DFT results

With SevenNet-0 (machine-learned potential), we obtain for tetragonal BaNi2As2 (space group I4/mmm) a unit-cell volume of 203.9 Å³, a number of formula units Z of 2 and a volume per atom of 20.39 Å³. Calculations on intermetallic Au2Sn3 (space group R-3c) with PET-OMat-S (machine-learned potential) yield a unit cell volume (hexagonal axes, 30 atoms) of 776.9 Å³. With GGA-PBEsol, we obtain for Mg3 S2 Se1 Te1 Zn1 (space group C2) a unit cell volume of 793.8 Å³ and a number of atoms in the cell of 32. Calculations on S8 Sb1 Ta1 (space group P422) with GGA-PBE yield a cell volume V (10 atoms) of 221.8 Å³ and a volume per atom of 22.18 Å³. With optPBE-vdW, we obtain for intermetallic MoRh (space group P4/mmm) a cell volume (2 atoms) of 29.72 Å³. Calculations on Hf2SnTiO8 (hafnium tin titanium oxide) (space group I-42m) with MACE-MPA-0+D3(BJ) (machine-learned potential) yield a volume of the conventional unit cell of 262.0 Å³, a number of atoms in the cell of 24 and a volume per atom of 10.92 Å³. Calculations on intermetallic Mg3Ni2In2 (space group R-3m) with r2SCAN meta-GGA yield a unit cell volume (hexagonal axes, 21 atoms) of 369.4 Å³. With rVV10, we obtain for ordered Sn0.5Ge0.5O (space group Pc) a unit-cell volume of 147.3 Å³ and a number of atoms in the cell of 8. With PBEsol+SOC, we obtain for CuSbSe2 (space group R-3m) a unit cell volume (hexagonal axes) of 246.5 Å³ and a number of formula units Z of 3. Calculations on S2 Te1 Zn3 (space group I-4m2) with GGA-PBE yield a cell volume (Z = 2) of 276.5 Å³. With r2SCAN+rVV10, we obtain for InCrTe2 (indium chromium telluride) (space group R3m) a cell volume (hexagonal axes) of 326.0 Å³, a number of atoms in the cell of 12 and a volume per atom of 27.17 Å³. With SevenNet-l3i5 (machine-learned potential), we obtain for BaCa2F6 (barium calcium fluoride) (space group P-3m1) a unit cell volume (Z = 1) of 144.9 Å³. Calculations on In2GaAlN4 (indium gallium aluminum nitride) (space group P3m1) with r2SCAN meta-GGA yield a volume of the conventional unit cell of 105.5 Å³ and a number of formula units Z of 1. Calculations on Pd2NiSi4 (palladium nickel silicide) (space group R-3m) with GGA-PBEsol yield a volume of the unit cell (hexagonal axes) of 306.7 Å³ and a number of formula units Z of 3. Calculations on Sr3FeIrO6 (strontium iron iridium oxide) (space group R-3c) with CHGNet 0.3.0 (machine-learned potential) yield a unit cell volume (hexagonal axes) of 923.5 Å³ and a number of formula units Z of 6. Calculations on intermetallic Y2Pt3Zn (space group R-3m) with r2SCAN meta-GGA yield a cell volume (hexagonal axes, Z = 3) of 331.0 Å³ and a volume per atom of 18.39 Å³. With r2SCAN+U, we obtain for Ce1 O4 P1 (space group C2/m) a unit cell volume of 319.7 Å³ and a number of atoms in the cell of 24. Calculations on V2CuGa (space group P4/mmm) with r2SCAN meta-GGA yield a unit cell volume of 51.78 Å³, a number of formula units Z of 1 and a volume per atom of 12.94 Å³. Calculations on Y2Pt6Si (yttrium platinum silicide) (space group C2/m) with r2SCAN meta-GGA yield a unit cell volume of 317.9 Å³ and a number of atoms in the cell of 18. With GGA-PBEsol, we obtain for intermetallic Ag4Au5Cu6 (space group R3) a unit-cell volume (hexagonal axes, Z = 3) of 718.2 Å³. Calculations on Sc3NiCu2 (space group P4/mmm) with GGA-PBEsol yield a unit-cell volume of 96.47 Å³, a number of formula units Z of 1 and a volume per atom of 16.08 Å³. Calculations on NaMg15Zn15GaTe32 (space group P1) with HSEsol yield a cell volume V (Z = 1) of 1961 Å³ and a volume per atom of 30.64 Å³. With r2SCAN+rVV10, we obtain for intermetallic MgTlBi (space group Pnma) a volume of the unit cell of 358.3 Å³ and a number of atoms in the cell of 12. With DFT-LDA, we obtain for Ge2 S1 Se2 Te1 (space group P3m1) a unit cell volume (6 atoms) of 128.7 Å³.